[r2SCAN] Ca₂MgN [R3̄m]: unscreened Drude plasma energy = 4.68 eV, minimum principal-axis bare plasma energy ħω_p,min = 0.85 eV, lowest plasmon frequency = 4.84 eV, width of the transparency window above the plasmon = 0.00 eV, solar absorptivity of the opaque material = 38 %
[r2SCAN] tin [I4₁/amd]: unscreened Drude plasma energy = 9.18 eV, minimum principal-axis bare plasma energy ħω_p,min = 8.98 eV, lowest plasmon frequency = 13.46 eV, Q_LSP (−ε′/ε″) at 633 nm = 1.8, solar absorptivity of the opaque material = 13 %, light transmittance τ_v of a 10 nm layer = 13 %
[r2SCAN] LaAuZn2 [Amm2]: unscreened Drude plasma energy = 3.63 eV, minimum principal-axis bare plasma energy ħω_p,min = 3.33 eV, lowest plasmon frequency = 12.42 eV, Q_LSP (−ε′/ε″) at 633 nm = 0.37, solar absorptivity of the opaque material = 35 %, light transmittance τ_v of a 10 nm layer = 24 %
[r2SCAN] Co₂NiW [I4/mmm]: unscreened Drude plasma energy = 3.86 eV, minimum principal-axis bare plasma energy ħω_p,min = 3.60 eV, lowest plasmon frequency = 9.94 eV, solar absorptivity of the opaque material = 40 %, light transmittance τ_v of a 10 nm layer = 12 %, hyperbolic bandwidth = 0.00 eV
[r2SCAN] Cu₃Ti₂ [P4/nmm]: unscreened Drude plasma energy = 3.03 eV, minimum principal-axis bare plasma energy ħω_p,min = 1.68 eV, lowest plasmon frequency = 14.60 eV, solar absorptivity of the opaque material = 46 %, light transmittance τ_v of a 10 nm layer = 21 %, hyperbolic bandwidth = 0.00 eV
[r2SCAN] AgBRh₂ [R3̄m]: unscreened Drude plasma energy = 6.36 eV, minimum principal-axis bare plasma energy ħω_p,min = 5.88 eV, lowest plasmon frequency = 12.21 eV, Q_LSP (−ε′/ε″) at 633 nm = 0.41, solar absorptivity of the opaque material = 34 %, light transmittance τ_v of a 10 nm layer = 31 %
[r2SCAN] B₂CCeRh₂ [I4/mmm]: unscreened Drude plasma energy = 2.04 eV, lowest plasmon frequency = 15.52 eV, Q_LSP (−ε′/ε″) at 633 nm = 0.00, solar absorptivity of the opaque material = 44 %, light transmittance τ_v of a 10 nm layer = 23 %, average imaginary part of the interband relative permittivity (800–2500 nm) = 41
[r2SCAN+rVV10] Bi₂SbTe [R3̄m]: unscreened Drude plasma energy = 8.48 eV, minimum principal-axis bare plasma energy ħω_p,min = 8.33 eV, lowest plasmon frequency = 5.43 eV, Q_LSP (−ε′/ε″) at 633 nm = 2.4, solar absorptivity of the opaque material = 12 %, light transmittance τ_v of a 10 nm layer = 19 %
[r2SCAN] YAl [Cmcm]: unscreened Drude plasma energy = 3.24 eV, minimum principal-axis bare plasma energy ħω_p,min = 2.67 eV, lowest plasmon frequency = 13.12 eV, Q_LSP (−ε′/ε″) at 633 nm = 0.19, solar absorptivity of the opaque material = 49 %, light transmittance τ_v of a 10 nm layer = 40 %
[r2SCAN] BaLaAu4 [I-4m2]: unscreened Drude plasma energy = 3.41 eV, minimum principal-axis bare plasma energy ħω_p,min = 3.20 eV, lowest plasmon frequency = 7.95 eV, Q_LSP (−ε′/ε″) at 633 nm = 0.13, solar absorptivity of the opaque material = 46 %, light transmittance τ_v of a 10 nm layer = 34 %
[r2SCAN] Ge₂Pd₇Zr [I4/mmm]: unscreened Drude plasma energy = 4.06 eV, minimum principal-axis bare plasma energy ħω_p,min = 3.29 eV, solar absorptivity of the opaque material = 44 %, light transmittance τ_v of a 10 nm layer = 13 %, hyperbolic bandwidth = 0.00 eV, average imaginary part of the interband relative permittivity (800–2500 nm) = 20
[r2SCAN] La3YCu2 [Pmc21]: unscreened Drude plasma energy = 2.66 eV, minimum principal-axis bare plasma energy ħω_p,min = 1.88 eV, lowest plasmon frequency = 11.25 eV, Q_LSP (−ε′/ε″) at 633 nm = 0.33, solar absorptivity of the opaque material = 38 %, light transmittance τ_v of a 10 nm layer = 23 %
[r2SCAN] Mn₂Zn [I4/mmm]: unscreened Drude plasma energy = 4.08 eV, minimum principal-axis bare plasma energy ħω_p,min = 2.57 eV, lowest plasmon frequency = 13.98 eV, Q_LSP (−ε′/ε″) at 633 nm = 0.17, solar absorptivity of the opaque material = 42 %, light transmittance τ_v of a 10 nm layer = 28 %
[r2SCAN] Au₄GaY₅ [P4/mmm]: unscreened Drude plasma energy = 4.37 eV, minimum principal-axis bare plasma energy ħω_p,min = 3.56 eV, lowest plasmon frequency = 12.34 eV, Q_LSP (−ε′/ε″) at 633 nm = 0.30, solar absorptivity of the opaque material = 40 %, light transmittance τ_v of a 10 nm layer = 38 %
[r2SCAN] V6RuGe [Pm-3]: unscreened Drude plasma energy = 3.10 eV, lowest plasmon frequency = 21.98 eV, Q_LSP (−ε′/ε″) at 633 nm = 0.23, solar absorptivity of the opaque material = 33 %, light transmittance τ_v of a 10 nm layer = 13 %, average imaginary part of the interband relative permittivity (800–2500 nm) = 68
[r2SCAN] AlB₂Ir₅La₂ [P4/mbm]: unscreened Drude plasma energy = 3.43 eV, minimum principal-axis bare plasma energy ħω_p,min = 3.11 eV, lowest plasmon frequency = 13.90 eV, solar absorptivity of the opaque material = 49 %, light transmittance τ_v of a 10 nm layer = 26 %, hyperbolic bandwidth = 0.00 eV